Calculated properties

Task: estimate the r2SCAN result for a self-trapped hole in Sc2SeS2 [Immm] (remark: no self-trapped carrier was found).
Answer: trapping energy 0.00 eV

Q: What does r²SCAN+rVV10 give for a self-trapped hole (STH) in trigonal AgScP2Se6 [P-31c]?
A: The trapping energy is 0.09 eV, the level above valence band is 0.35 eV and the distortion energy is 0.26 eV.